r2SCAN gives Ti6CSb2 [I4/mmm] a calculated band gap with spin-orbit coupling of 0.00 eV.
PBEsol predicts that RuPt3Ni4Ge4 (ruthenium platinum nickel germanide) [No. 156] has a density of states within about 0.4 eV of the Fermi level of 0.614 states/eV per atom.
r2SCAN gives ZrRh4In3 [I4/mmm] an electrons per atom (filled shells, Zr 4d) of 2.8, a band centre from the Fermi level (filled shells, Zr 4d) of -3.09 eV, an electrons per atom (filled shells, Rh 4d) of 8.4, a band centre from the Fermi level (filled shells, Rh 4d) of -2.58 eV, an electrons per atom (filled shells, In 5s) of 1.0 and a band centre from the Fermi level (filled shells, In 5s) of -6.82 eV.
r2SCAN+rVV10 predicts that melt-quenched amorphous silicon aluminum oxynitride (Al/(Si+Al) = 0.05, N/(N+O) = 0.85) (remark: a learned potential made the glass) has a mean Born charge (Al) of 2.76 e, a mean Born charge (N) of -2.40 e, a mean Born charge (O) of -2.05 e and a mean Born charge (Si) of 3.28 e.
rVV10 predicts that a copper atom occupying a silicon lattice site in 1T-silicon ditelluride [No. 164] (1 in 9) has a density of states within about 0.4 eV of the Fermi level of 0.519 states/eV per atom.
r2SCAN gives a hafnium atom occupying an indium lattice site next to a molybdenum atom occupying an indium lattice site in bixbyite indium oxide [No. 206] a binding energy (positive if they attract) (Hf_In(+1) + Mo_In(+2) → Hf_In–Mo_In(+3)) of -0.64 eV and a binding energy (positive if they attract) (Hf_In(+1) + Mo_In(+1) → Hf_In–Mo_In(+2)) of -0.31 eV.
rVV10 predicts that Pb2TeI2 [R-3m] has a lowest optical phonon at the zone centre (negative if imaginary) of 38.69 cm⁻¹.
PBEsol + SOC predicts that RhPtSb2 (rhodium platinum antimonide) [No. 164] has an electron phonon coupling lambda of 0.66, a three lowest branches share of lambda of 58 %, a superconducting temperature of 2.2 K, a superconducting temperature anisotropic of 2.4 K, a superconducting temperature by McMillan's formula of 2.4 K and a superconducting temperature by Allen and Dynes formula of 2.5 K.
r2SCAN, from the optical spectrum predicts that YGe3 (yttrium germanide) [No. 63] has a plasma energy of the free electrons of 5.25 eV.
PBEsol+D3(BJ) predicts that cubic rubidium cadmium fluoride has a median energy of the optical transitions of 13.27 eV.
r2SCAN+rVV10 predicts that R-3m KDyS2(0001) on P63/mmc MoTe2(0001) has a work of separation of 0.211 J/m², a shortest distance across of 3.45 Å and an interface dipole of -1.85 eV.
r2SCAN+rVV10 shifted to the HSE06 gap predicts that Ba2P2Se6 (barium hexaselenohypodiphosphate) [No. 148] has a refractive index at 589 nm (across c) of 2.87 and a refractive index at 589 nm (along c) of 2.48.
LAK predicts that TlIBr6 [No. 2] has a calculated smallest direct gap of 2.173 eV.
optB86b-vdW+SOC gives L12 trinickel aluminide (+0.8% biaxial strain in the (001) plane) a magnetic moment of 0.17 μB per atom. In experiments on unstrained Ni3Al (L12, Pm-3m), the saturation moment per atom is 0.0575 μB.
r2SCAN predicts that MoMnIr2 intermetallic [No. 123] has a states at Fermi level with spin-orbit coupling of 0.63 per eV per atom.
r2SCAN+rVV10 gives (NH4)2PO3F [No. 33] an electron mass (along b) of 0.53 m_e, an electron mass (along a) of 0.54 m_e and an electron mass (along c) of 0.56 m_e.
HSE06+BSE predicts that SeOH2 [No. 29] has a binding energy of the lowest direct exciton of 0.790 eV, an energy of the lowest bright exciton of 2.813 eV and a refractive index at 589 nm with excitons of 2.199.
AM05 gives Ti3AlC2 [P63/mmc] a volume of 12.4 Å³ per atom.
r2SCAN+U predicts that YNiF6 (yttrium nickel fluoride) [No. 2] has an energy above hull of 74 meV/atom and a density of 4.02 g/cm³.
PET-OMat-S (machine-learned potential) predicts that CuAu-ordered Al0.5Ga0.5N (1 + 1 superlattice) has a volume of 11.2 Å³ per atom.
HSE06 gives Sr2Fe2OSe2F2 [No. 139] (at 12 GPa) a largest spin moment on one atom of 3.457 μB.
r2SCAN gives MgZr2Co3 intermetallic [No. 123] a formation energy of -0.17 eV per atom.
r2SCAN predicts that Ba3(PSe4)(PO4) [No. 2] has an electron density of states mass of 0.93 m_e, an effective density of conduction states at 300 K of 2.2e+19 per cm³, a distance to the next conduction band of 0.45 eV, a hole mass of 0.98 m_e, a hole density of states mass of 1.6 m_e and an effective density of valence states at 300 K of 5.3e+19 per cm³.
r2SCAN+D3(BJ)-ATM predicts that ordered Cs1.5Na1.5H2F [No. 38] has a mean electronic relative permittivity of 2.672 and a long-wavelength refractive index (mean over directions) of 1.635.
HSE06 predicts that C10H16FeN6O2 [No. 9] has a calculated band gap of 3.55 eV.
r2SCAN predicts that beta-gallium nitride has a lattice constant a of 4.506 Å, a density of 6.077 g/cm³, a mean distance to the nearest neighbour of 1.951 Å, a shortest distance from N to its first shell of neighbours of 1.951 Å and a longest distance from N to its first shell of neighbours of 1.951 Å. As measured, it has a = 4.5 Å (zincblende, 298 K) and a density of 6.08 g/cm³ (zincblende).
PET-OMAD-S (machine-learned potential) predicts that ordered Ba0.5Sr0.5Si2 [No. 20] has a transverse speed of sound in a polycrystal of 2.900 km/s and an elastic Debye temperature of 333.3 K.
PBEsol predicts that NaCd2InBr6 (sodium cadmium indium bromide) [No. 146] has an electron effective mass of 0.68 electron masses.
r2SCAN+rVV10 gives La4ZnTe3 [Cmmm] a density of 6.31 g/cm³, an energy above competing phases of 28 meV/atom, a cohesive energy of 4.70 eV/atom and a states at Fermi level of 0.49 per eV per atom.
r2SCAN predicts that AlVMoO7 (aluminum vanadium molybdenum oxide) [No. 62] has a rms displacement along one axis at 0 K (Al) of 0.044 Å, a rms displacement along one axis at 0 K (V) of 0.040 Å, a rms displacement along one axis at 0 K (Mo) of 0.033 Å and a rms displacement along one axis at 0 K (O) of 0.063 Å.
r2SCAN predicts that θ-TaN [P-6m2] (remark: without LO-TO splitting) has a highest zone-center phonon of 548 cm⁻¹.
r2SCAN gives Sr2Mg6Sn3 intermetallic [No. 189] a plasma frequency of 2.38 eV, a rms Fermi velocity of 4.69 ×10⁵ m/s, a resistivity times mean free path of 43.1 ×10⁻¹⁶ Ω m², a lowest plasma frequency of 1.74 eV, a highest plasma frequency of 3.30 eV and a resistivity times mean free path along best axis of 23.8 ×10⁻¹⁶ Ω m².